Compound	Space group	System	Theory	V/N [Å³ per atom]
VN$_{2}$S$_{6}$	R3	biaxially strained by +2.25% in the (0001) plane	rVV10	18.6
Ta-V-Rh compound TaV$_{5}$Rh$_{2}$	P-4m2	biaxially strained by +1% in the (001) plane	r2SCAN	14.3